Calculated properties

EAM (force field) gives WPd4 (R-3m) a unit cell volume (hexagonal axes, 15 atoms) of 232.6 Å³.

r2SCAN+rVV10 predicts that sodium copper aluminum telluride (NaCuAl2Te4) (Pc, #7) has a unit cell volume (16 atoms) of 484.6 Å³.

DFT (LDA) predicts that ZnSe (P63/mmc) has a unit cell volume of 71.37 Å³ and a number of formula units Z of 2.

vdW-DF3-opt1 predicts that intermetallic NiAuSn4 (P4/mmm, #123) has a unit cell volume (6 atoms) of 135.7 Å³.

DFT-PBE gives SrMgSeTe (R3m, #160) a unit cell volume (hexagonal axes, Z = 3) of 346.0 Å³.

DFT-PBEsol gives sodium lead iridium hydride (NaPbIrH6) (P3m1, #156) a unit cell volume of 101.1 Å³ and a number of formula units Z of 1.

MACE-MPA-0 (machine-learned potential) predicts that CsOsNO3 (Pnma, #62) (remark: doubtful: it relaxed to a cell whose proportions differ from the given one's by over 8%) has a unit cell volume of 524.9 Å³, a number of formula units Z of 4 and a volume per atom of 21.87 Å³.

DFT (LDA) gives Bi2ScAlO6 (R3) a unit cell volume (hexagonal axes, 30 atoms) of 359.8 Å³ and a volume per atom of 11.99 Å³.

DFT-PBEsol gives titanium tungsten telluride (TiWTe8) (P422, #89) a unit cell volume (Z = 1) of 280.4 Å³.

r2SCAN+rVV10 predicts that silver mercury chloride (Ag2HgCl4) (Fd-3m, #227) has a unit cell volume (Z = 8) of 1383 Å³ and a volume per atom of 24.69 Å³.

DFT-PBE predicts that zirconium titanate (ZrTiO4) (F-43m, #216) has a unit cell volume (24 atoms) of 670.9 Å³ and a volume per atom of 27.95 Å³.

DFT (r2SCAN) gives Ca2Ir3In5 (Cmc21) a unit cell volume (Z = 4) of 858.8 Å³.

DFT-PBEsol gives intermetallic Pt3AgZn2 (P4/mmm, #123) a unit cell volume of 87.34 Å³, a number of atoms in the cell of 6 and a volume per atom of 14.56 Å³.

DFT (r2SCAN) gives intermetallic Mg2AuGa3 (P3m1, #156) a unit cell volume (6 atoms) of 111.4 Å³ and a volume per atom of 18.57 Å³.

DFT-PBEsol predicts that Ge3Sn (P3m1, #156) has a unit cell volume of 102.5 Å³, a number of formula units Z of 1 and a volume per atom of 25.62 Å³.

rigid-ion Morse (force field) predicts that cobalt orthosilicate (Co2SiO4) (Fd-3m, #227) has a unit cell volume of 542.8 Å³ and a number of atoms in the cell of 56.

r2SCAN-L predicts that MgZn3Se3Te (Amm2, #38) has a unit cell volume of 400.8 Å³ and a number of atoms in the cell of 16.

DFT (r2SCAN) gives Ta3NbAsP3 (Cm, #8) a unit cell volume of 259.2 Å³, a number of formula units Z of 2 and a volume per atom of 16.20 Å³.

HISS gives intermetallic ZrRuGa (P-62m, #189) a unit cell volume of 145.7 Å³ and a number of atoms in the cell of 9.

PET-OMAD-S (machine-learned potential) gives Cd5Se2Te3 (R3m, #160) a unit cell volume (hexagonal axes) of 952.2 Å³ and a number of atoms in the cell of 30.

DFT (r2SCAN) predicts that Pt2GeSn (Pmmn, #59) has a unit cell volume of 149.3 Å³ and a number of atoms in the cell of 8.

r2SCAN+rVV10 gives MnPS3 (R-3) a unit cell volume (hexagonal axes, 30 atoms) of 609.6 Å³ and a volume per atom of 20.32 Å³.

PET-MAD-S 1.6 (machine-learned potential) gives Pt5Ga3 (Cmmm) a unit cell volume (16 atoms) of 238.5 Å³.

AM05 predicts that cubic zinc sulfide has a unit cell volume of 157.7 Å³ and a number of atoms in the cell of 8.